Computed values

With r2SCAN, we obtain for orthorhombic LuNiGa(100) (No. 62) (spin-paired calculation) a surface energy of 1.6 J/m².
Calculations on tetragonal Ni$_{4}$GaAl$_{2}$(107) (No. 139) (spin-paired calculation) with r2SCAN yield a surface energy of 1.8 J/m².
With r2SCAN, we obtain for orthorhombic ZrPd$_{2}$Zn(100) (No. 59) a surface energy of 1.6 J/m².
Calculations on the (110) surface of B2 TiRu (Pm-3m) (ending in TiRu over TiRu) with r2SCAN yield a surface energy of 2.8 J/m².
With HISS+SOC, we obtain for orthorhombic IrGe(100) (No. 62) (8.3 Å slab) (remark: doubtful: it includes the strain energy of another functional's geometry) a surface energy of 2.5 J/m².
With r2SCAN, we obtain for tetragonal Li$_{2}$Ti$_{3}$Pd$_{2}$AuIn$_{3}$(114) (No. 119) (remark: may be polar) a surface energy of 1.5 J/m².
With r2SCAN, we obtain for the (010) surface of CoTeO3 (Pbca) a surface energy of 0.4 J/m².
Calculations on the (0001) surface of As8Te3 (R-3m) with r²SCAN+D4 yield a surface energy of 0.2 J/m².
With r²SCAN+U, we obtain for the (010) surface of Sr4Mn3O10 (Cmce) (ending in O over Sr and Mn) a surface energy of 0.9 J/m².
With LDA, we obtain for orthorhombic VIr$_{2}$Al$_{8}$(001) (No. 71) (16.6 Å slab) (remark: doubtful: it includes the strain energy of another functional's geometry) a surface energy of 2.2 J/m².
With r2SCAN, we obtain for cubic TlBa$_{2}$TaO$_{6}$(210) (No. 225) a surface energy of 1.1 J/m².
Calculations on monoclinic Zn$_{2}$Si$_{2}$AsP$_{3}$(30$\bar{1}$) (No. 5) with r2SCAN yield a surface energy of 0.9 J/m².